First-principles data

[PBEsol+D3(BJ)] Sr2Ag2AsPO8 [Amm2] (remark: doubtful: it includes the strain energy of another functional's geometry): ΔE_mix vs. Cmcm SrAgAsO4 and Cmcm SrAgPO4 = 3.466 meV per atom